Q: What does r2SCAN+rVV10 give for HgZnTe2 (R3m, rhombohedral)?
A: The average vibrational frequency of the mercury atoms is 63 cm^-1, the average vibrational frequency of the zinc atoms is 130 cm^-1 and the average vibrational frequency of the tellurium atoms is 112 cm^-1.

Q: What does r2SCAN+rVV10 give for TaOBr2Cl (C2/m, monoclinic)?
A: The average vibrational frequency of the tantalum atoms is 151 cm^-1, the average vibrational frequency of the oxygen atoms is 426 cm^-1, the average vibrational frequency of the bromine atoms is 122 cm^-1 and the average vibrational frequency of the chlorine atoms is 189 cm^-1.

Q: What does r²SCAN give for Cu2InAlSeS3 (P1, triclinic)?
A: The average vibrational frequency of the copper atoms is 110 cm^-1, the average vibrational frequency of the indium atoms is 125 cm^-1, the average vibrational frequency of the aluminum atoms is 318 cm^-1, the average vibrational frequency of the selenium atoms is 161 cm^-1 and the average vibrational frequency of the sulfur atoms is 271 cm^-1.

Q: What does r²SCAN give for Ba2CuO3 (Immm, orthorhombic)?
A: The average vibrational frequency of the barium atoms is 108 cm^-1, the average vibrational frequency of the copper atoms is 206 cm^-1 and the average vibrational frequency of the oxygen atoms is 314 cm^-1.